Simulation summary

- Al1 C1 Cr1 Ta1, (10-10)-oriented film, film thickness ~8 Å, plane indexed on the ordered lattice, Ti replacing the outermost Al atoms: DFT-PBEsol (remark: doubtful) vacuum work function 4.08 eV
- Ni2O(PO4) (I41/amd), (103) surface, ending in O over O, Ni and O: DFT-r2SCAN vacuum work function 6.98 eV
- Pt1 Sc1 Si1 (Pnma), (001)-oriented surface, outermost layer Sc, subsurface PtSi: DFT-r2SCAN vacuum work function 3.40 eV
- CsCl-type ZrRu, (100)-oriented surface: DFT-r2SCAN vacuum work function 3.34 eV
- La2YMg2 (I4/mmm), (105) surface: DFT-r2SCAN vacuum work function 3.28 eV
- O1 Ru1 Zr3 (Cmcm), (001)-oriented surface: DFT-r2SCAN vacuum work function 3.30 eV
- Pd2 Sb1 Y1, (11-20)-oriented film, film thickness ~11 Å, plane indexed on the ordered lattice, Ag replacing the outermost Pd atoms: DFT-PBEsol vacuum work function 4.31 eV
- Al4 Ir3 (R-3m), (0001)-oriented surface, 13.5 Å thin film: DFT-PBEsol vacuum work function 4.50 eV
- Co2Ga2Ge (P-3m1), (10-10) surface, no spin: r2SCAN+rVV10 vacuum work function 4.74 eV
- ScIrAl2, (001) film, about 14 Å thick (on the ordered crystal's own axes), with Tl for the outermost Al: DFT-r2SCAN vacuum work function 4.02 eV
- Ga4 Sr3 (Immm), (011)-oriented surface, outermost layer Sr, subsurface Ga: DFT-r2SCAN vacuum work function 2.75 eV
- Ba2Bi (I4/mmm), (101) surface, ending in Ba over Ba and Bi: r2SCAN+rVV10 vacuum work function 2.20 eV
- Mo3 Nb2 Ta1 (P-3m1), (10-14)-oriented surface: DFT-r2SCAN vacuum work function 3.91 eV
- L12 TiZn3, (110)-oriented surface, outermost layer TiZn, subsurface 2 Zn: DFT-r2SCAN vacuum work function 3.90 eV
- Ni1 Rh2 Zn3 (P-3m1), (10-10)-oriented surface, 10.8 Å thin film: BEEF-vdW vacuum work function 4.78 eV
- Au1 In1 Sc1, (11-20)-oriented film, ca. 9 Å thick, outermost indium exchanged for magnesium: DFT-PBEsol vacuum work function 4.12 eV
- Ga1 Mn1 Rh2 (Fm-3m), (110)-oriented surface, 8.4 Å thin film: HISS vacuum work function 4.49 eV
- Hg4In5Se (R-3m), (113) surface: r2SCAN+rVV10 vacuum work function 4.07 eV
- Hf1 Te4 Ti1 (P2/m), freestanding sheet, thickness 1 layer: optB88-vdW vacuum work function 5.05 eV
- Al1 C2 Mo2 Ti1 (P6_3/mmc), (10-11)-oriented surface, outermost layer Mo, subsurface C, Al (out of AlC), Mo, Ti, Mo, C (out of AlC) and C: DFT-r2SCAN vacuum work function 3.79 eV
- N4 Zn1 Zr8 (I4/m), (110)-oriented surface: DFT-PBEsol vacuum work function 3.65 eV
- H10 Y7 Zn2 (I4/mmm), (105)-oriented surface: DFT-r2SCAN vacuum work function 3.20 eV
- N5 Pa4 Te3 (P4/nmm), (001)-oriented surface: DFT-r2SCAN vacuum work function 6.04 eV
- Mo1 Ta1 (P4/nmm), (110)-oriented surface: DFT-r2SCAN vacuum work function 4.65 eV
- Sc2HfB4O (R-3m), (0001) surface: DFT-r2SCAN vacuum work function 4.18 eV
- Ge1 Ni1 Pt2 (Fmmm), (001)-oriented surface, outermost layer half a plane of Pt, subsurface Ge: DFT-r2SCAN vacuum work function 4.74 eV
- Mo1 Nb1 S8 W2 (Pm), freestanding sheet, thickness 1 layer: HLE17 vacuum work function 7.28 eV
- HfFeP (Pnma), (100) surface, ending in half a plane of Hf over Hf: DFT-r2SCAN vacuum work function 3.68 eV
- Au1 Nd1 Sb1 (P6_3/mmc), (10-10)-oriented surface, outermost layer AuSb, subsurface 2 Nd: DFT-r2SCAN vacuum work function 4.58 eV
- C1 Ru2 Si1 Y1 (Cmcm), (110)-oriented surface: DFT-r2SCAN vacuum work function 3.22 eV
- O9 Ta4 (C2/c), (31-1)-oriented surface: DFT-r2SCAN vacuum work function 4.29 eV
- Nb2Se3 (P3m1), sheet, 1 layer: r2SCAN+D3(BJ) (remark: doubtful) vacuum work function 5.28 eV